DFT results

C₂H₁₀N₂O₈P₂Zn₂ in No. 15 / r2SCAN+rVV10 / C44 22.0 GPa / C55 35.1 GPa / C66 21.5 GPa / C15 8.8 GPa / C25 -2.3 GPa / C35 8.5 GPa
W₂FeNi₆ in No. 12 / r2SCAN + spin-orbit coupling / Fe orbital moment for magnetization along the b axis 0.055 μB
InSbSe in No. 6 / r2SCAN+rVV10 and r2SCAN / C46 -3.5 GPa
LiSrAs in Pnma / r2SCAN / average on-site harmonic force constant for lithium 40 N/m / average on-site harmonic force constant for strontium 72 N/m / average on-site harmonic force constant for arsenic 76 N/m
perovskite Ti₃AlC, uniaxially strained by +2.25% along [110] / SevenNet-l3i5 (machine-learned potential) / mean atomic volume 14.7 Å3/atom
interface between a-Ti₀.₆Hf₀.₄O₂ and 4H-SiC / r2SCAN with hybrid band edges (remark: a learned potential made the glass) / hole injection barrier 1.853 eV
NaZr₂Cl₆ in No. 162 / PBEsol / mean atomic volume 24.4 Å3/atom
PtS in No. 131, strained +2.25% in shear between [001] and [100] / HSE06 / calculated smallest valence-to-conduction band gap at the same k-point 1.765 eV; vs measured: PtS (tetragonal, B17, P42/mmc): band gap 0.64 eV (polycrystal, thermal gap, p-type)